Simulation summary

| Formula | Symmetry | System | Functional | Remark | Result |
|---|---|---|---|---|---|
| Rh<sub>3</sub>Er<sub>2</sub>Si | R-3m | - | r2SCAN | - | states at the Fermi level 0.49 per eV per atom |
| diamond (C) | - | defect pair of substitutional O and substitutional Ge (OC–GeC) | HSE06 | shallow levels aren't counted | highest stable charge 2 e; lowest stable charge -2 e |